Computed values

At the HSE level, BeZnSe2 (R3m) shows a computed smallest direct gap of 3.413 eV.

According to r2SCAN0, C14H10N4O4 (#2) ([100] axis strained uniaxially by -0.8%) has a computed smallest direct gap of 5.214 eV.